Calculations on the (131) Mg2Na3SbO6 surface (No. 12) with DFT (r2SCAN) yield a surface ionisation energy of 4.80 eV.
With DFT (r2SCAN), we obtain for Ca2PaRh2 (C2/c) a Drude plasma frequency of 2.25 eV, a Fermi-surface rms average of vF of 2.71 ×10⁵ m/s, a resistivity–mean free path product (ρλ) of 28.8 ×10⁻¹⁶ Ω m², a lowest plasma frequency ωp of 1.68 eV, a largest principal plasma frequency of 3.03 eV and a best-axis ρλ of 17.4 ×10⁻¹⁶ Ω m².
Calculations on NaBi5Ta4O18 (Cm) with DFT (r2SCAN) yield a calculated minimum direct energy gap of 3.53 eV.
Calculations on F on O's site in Ba2InSbO6 (Fm-3m) (in the growth that favours it most) with r2SCAN with HSE06 band edges (remark: further charges may be stable) yield a formation energy (EF = Eg/2) of -0.58 eV.
Calculations on MnRh3 (Pm-3m) with DFT (r2SCAN) yield a shear modulus μ of 114 GPa, an elastic modulus (E) of 292 GPa, a Poisson's ratio σ of 0.28, a crystallographic density Dx of 11 g/cm³, a K of 219 GPa and a universal anisotropy index (5G_V/GR + KV/KR − 6) of 0.69.
Calculations on C36H30Cl6Te3 (No. 148) with r2SCAN+rVV10 yield a formation enthalpy of -0.04 eV/atom.
With DFT (r2SCAN), we obtain for Cu2Ir2La3Si4 (No. 71) a C44 of 72.6 GPa, a C55 of 70.7 GPa and a C66 of 90.4 GPa.
With r2SCAN+U, we obtain for CoMgBaF7 (No. 14) a distance to the convex hull of 11 meV per atom and a crystallographic density Dx of 4.56 g/cm³.
Calculations on BeZn2O3 (No. 9) with r2SCAN+rVV10 yield a shear modulus μ of 68 GPa and an elastic modulus (E) of 179 GPa.
With hybrid DFT (HSE06), we obtain for BiGaBa2Sb (No. 59) a calculated VBM–CBM gap of 0.00 eV.
With hybrid DFT (HSE06), we obtain for HgK2SiSe4 (No. 121) (+2.4% uniaxial strain along [001]) a calculated VBM–CBM gap of 2.51 eV.
With DFT (r2SCAN), we obtain for Ir12SrB6 (No. 166) an electric field gradient Vzz at Sr of -4.66 ×10²¹ V/m², an electric field gradient asymmetry η at the strontium nucleus of 0.00, a size of the Sr NMR quadrupolar coupling CQ of 34.3 MHz, a highest NQR transition frequency for Sr of 5.72 MHz, an electric field gradient Vzz at B of -0.55 ×10²¹ V/m² and an electric field gradient asymmetry η at the boron nucleus of 0.84.
With r2SCAN+rVV10, we obtain for AuPtBa2As2 (No. 187) an intensity reflection coefficient at 450 nm of 32 %, an intensity reflection coefficient at 550 nm of 38 %, an intensity reflection coefficient at 633 nm of 36 % and an intensity reflection coefficient at 650 nm of 36 %.
Calculations on Y4O4I3Br (No. 8) with rVV10 yield a formation enthalpy of -3.05 eV/atom.
With r2SCAN+rVV10 shifted to the HSE06 gap, we obtain for LiNaRbP (No. 160) a calculated onset energy in excess of the band gap Eg of 0.07 eV, a threshold energy for direct absorption of 10 per micrometer of 2.13 eV, a direct absorption coefficient at 589 nm of 9.7 per μm and an ideal solar cell efficiency for a 0.5 μm thick absorber with direct absorption only of 19.4 %.
Calculations on Ta3PaO10 (No. 70) with DFT (r2SCAN) yield a mean atomic volume of 13.6 Å3/atom.
Calculations on a Sb interstitial in MgSb2O4 (No. 135) with DD-RSH-CAM (remark: further charges may be stable) yield a (+1/+3) defect level above the top of the valence band of 2.37 eV, a (+1/+3) defect level below the bottom of the conduction band of 1.90 eV, a (0/+1) defect level above the top of the valence band of 2.56 eV, a (0/+1) defect level below the bottom of the conduction band of 1.71 eV, a (-1/0) defect level above the top of the valence band of 3.21 eV and a (-1/0) defect level below the bottom of the conduction band of 1.05 eV.
Calculations on PdPt6Cu5 (P2/m) with DFT (r2SCAN) yield a L* value of 86, an a* value of 0.00, a b* value of 7 and a CIELAB chroma C* of 7.
With vdW-DF, we obtain for V2PtS6 (No. 12) a calculated VBM–CBM gap of 0.00 eV.
With r2SCAN+SOC, we obtain for electrons as charge carriers in Bi2Sr2O2Te3 (No. 12) (remark: The undoped crystal's own electrons and holes change the coefficient by 10 μV/K or more up to 10¹⁸ per cm³ at 600 K and up to 10¹⁹ at 900 K, and the second set's often at heavier doping and lower temperature too. Those values, of which some even have their sign reversed, hang on the gap, and on giving electrons and holes the same relaxation time. r2SCAN usually makes a gap too narrow. HSE06 gives these bands a gap of 0.84 eV) a thermoelectric power at 600 K and a carrier density of 1e+18 cm⁻³ of -672 μV/K, a thermoelectric power at 600 K and a carrier density of 1e+19 cm⁻³ of -495 μV/K, a thermoelectric power at 600 K and a carrier density of 1e+20 cm⁻³ of -302 μV/K and a thermoelectric power at 600 K and a carrier density of 1e+21 cm⁻³ of -123 μV/K.
With DFT (PBEsol), we obtain for CuAgSi (No. 187) an electronic density of states near the Fermi level (within about 0.2 eV) of 0.282 states/eV per atom, an average electron speed at the Fermi level of 8.108 10⁵ m/s, a G_Hill of 13.92 GPa, a Young's modulus (Voigt–Reuss–Hill average) of 40.28 GPa, a second-order elastic constant C11 of 202.2 GPa and a second-order elastic constant C12 of 118.9 GPa.
With r2SCAN+SOC, we obtain for IrPt3 (P4/mmm) an electronic density of states near the Fermi level (within about 0.2 eV) of 1.461 states/eV per atom.
Calculations on SrNa3B5O10 (No. 2) with DFT (r2SCAN) yield a C44 of 27.5 GPa, a C55 of 33.8 GPa, a C66 of 21.4 GPa, a C14 of 7.0 GPa, a C15 of -0.2 GPa and a C16 of 11.8 GPa.
With r2SCAN+U, we obtain for CoSnF4 (P-1) a fluorine 2p occupation number per atom of 5.7 and a F 2p-band center vs. VBM (occupied states) of -4.37 eV.
Calculations on Ga3AuPt4Ca2 (No. 115) with DFT (r2SCAN) yield an intensity reflection coefficient at 450 nm of 51 %, an intensity reflection coefficient at 550 nm of 59 %, an intensity reflection coefficient at 633 nm of 61 % and an intensity reflection coefficient at 650 nm of 62 %.
Calculations on CrSc3C4 (No. 71) with DFT (r2SCAN) yield a net spin moment of 0.00 μB/atom.
With DFT (r2SCAN), we obtain for a single platinum impurity atom in AlV2C MAX phase (No. 194) (remark: it replaces Al; with a chemical potential of -0.67 eV for the replaced atom) a ΔH_sol (elemental solute reference) of -1.08 eV.
With DFT (r2SCAN), we obtain for PbMgRa (No. 129) a formation enthalpy of -0.55 eV/atom.
With Meep, on r2SCAN+D4, we obtain for W6Mo (R-3m) a wire-grid extinction ratio (ER) at λ = 365 nm of 41.9 dB and a wire-grid transmission for the passed polarisation at 365 nm of 63 %.
Calculations on AgPd2Hf (No. 139) (on the lattice of HfPd2Cu) with HISS yield an electronic density of states near the Fermi level (within about 0.2 eV) of 0.270 states/eV per atom and an average electron speed at the Fermi level of 7.298 10⁵ m/s.
Calculations on VCa6N5 (No. 193) with r2SCAN shifted to the HSE06 gap yield a calculated onset energy in excess of the band gap Eg of 0.00 eV, a threshold energy for direct absorption of 10 per micrometer of 2.06 eV and an ideal solar cell efficiency for a 0.5 μm thick absorber with direct absorption only of 21.5 %.
With DFT (r2SCAN), we obtain for AlF3 (No. 2) a net spin moment of 0.00 μB/atom.